Calculated properties

With r²SCAN, we obtain for triclinic Nb3O5 (space group #2) (no spin) an energy of formation of -2.65 eV/atom.